Simulation summary

* CdIn4P4S (R3m, No. 160): r2SCAN and r2SCAN+rVV10 largest Pockels coefficient 3.46 pm/V, largest n3r 90.7 pm/V, largest n3r over the permittivity along the field 7.60 pm/V
* VZrS3Te (P3m1, No. 156): HSE06+D3(BJ) bulk modulus 42 GPa
* HgAl4Sb4Te (Cm, No. 8): sX-LDA calculated band gap 1.2 eV
* PaBe13 (Fm-3c, No. 226): r²SCAN shear modulus 135 GPa, Young's modulus 300 GPa, Poisson ratio 0.11, density 4.35 g/cm³, hydrostatic bulk modulus 127 GPa, universal anisotropy index 0.00
* C12H24MgO2 (010) surface (P-1, No. 2), terminated by H (out of H2C) over H (out of 4 H), H, a half-occupied layer of C, a half-occupied layer of C, 3 H (out of 4 H), H, HC (out of H2C) and H2C, from the bulk band edges: HSE surface ionization energy 4.0 eV
* TlAgZn2Cl6 (C2/c, No. 15): r2SCAN+rVV10 calculated band gap 3.6 eV
* La2Pt4Ga3Sn (P-4m2, No. 115): r²SCAN permittivity at 633 nm (ε1) -5.8, permittivity at 633 nm (ε2) 14
* Hf3Ni2Pd2As4 (Pm, No. 6): r²SCAN resistivity times mean free path along worst axis 242 ×10⁻¹⁶ Ω m²
* P-6m2 WC(10-10) on F-43m GaSb(100): r2SCAN+rVV10 shortest distance across 2.19 Å
* ReSn4 (I4/mmm, No. 139): optB86b-vdW (remark: doubtful: it includes the strain energy of another functional's geometry) formation energy 0.2 eV/atom
* Sc5Ru4Cu (P4/mmm, No. 123): r²SCAN colour CIELAB (L*) 72, colour CIELAB (a*) -7, colour CIELAB (b*) 2, colour CIELAB (C*) 7
* BaAl4S7 (Pmn21): HSE calculated least direct gap 4.36 eV